{"compound": "SrSn", "space_group": "Cmcm", "system": "119Sn Mössbauer spectrum", "method": "r2SCAN", "isomer shift at Sn nuclei (CaSnO3 or SnO2 standard) [mm/s]": 1.98, "Mössbauer quadrupole splitting of tin [mm/s]": 1.69, "principal EFG component V_zz at the Sn site [×10²¹ V/m²]": -19.4, "EFG asymmetry parameter η at the Sn site": 0.53}
{"compound": "Cs1 O6 Te2", "space_group": "R-3m", "method": "r2SCAN", "E_hull [meV per atom]": 0.0, "E_coh per atom [eV per atom]": 3.76, "theoretical density [g cm⁻³]": 5.66, "formation energy E_f calculated with spin–orbit coupling (SOC) [eV per atom]": -1.273}
{"compound": "Au3 Zr1", "space_group": "Pmmn", "system": "(010) plane strained biaxially by -1.5%", "method": "EAM (force field)", "remark": "doubtful: it relaxed to a cell whose proportions differ from the given one's by over 8%", "strain energy per atom [meV per atom]": 3.205, "mean in-plane stress σ_∥ (positive = tensile) [GPa]": -1.673}
{"compound": "I1 Na3 Ni3 O8", "space_group": "R-3m", "method": "HSE06", "max. abs. magnetic moment per Ni atom (within atomic spheres) [Bohr magnetons]": 1.70, "max. abs. magnetic moment per O atom (within atomic spheres) [Bohr magnetons]": 0.14}
{"compound": "As4 Ba4 Hf1", "space_group": "P-43n", "system": "temperature: 300", "method": "Boltzmann equation in r2SCAN+rVV10", "κ_l,avg (300 K, phonon BTE, r2SCAN) [W/m-K]": 0.97, "lowest directional κ_L at 300 K (r2SCAN, phonon BTE) [W/m-K]": 0.97, "max-to-min anisotropy ratio of the phonon thermal conductivity at 300 K from r²SCAN BTE calculations": 1.00, "mean relative phonon linewidth at 300 K (dispersion-corrected r2SCAN) [%]": 2.5, "relative coherence contribution to the lattice thermal conductivity at 300 K (dispersion-corrected r2SCAN) [%]": 26}
{"compound": "As1 Cd1 Sb1 Sn1", "space_group": "I212121", "method": "HSE06+SOC", "undoped Seebeck coefficient at 300 K in the density-of-states scattering model [uV/K]": -48, "undoped Seebeck coefficient at 600 K in the density-of-states scattering model [uV/K]": -35, "undoped Seebeck coefficient at 900 K in the density-of-states scattering model [uV/K]": -30}
{"compound": "Pb1 Sn1 Te2", "space_group": "Amm2", "method": "HSE06", "calculated band-gap energy [eV]": 0.6}
{"compound": "Pd1 Te1 Y2", "space_group": "R-3m", "method": "r2SCAN+rVV10", "average Bader charge of Y [e]": 1.72, "average Bader charge of Pd [e]": -2.01, "average Bader charge of Te [e]": -1.42}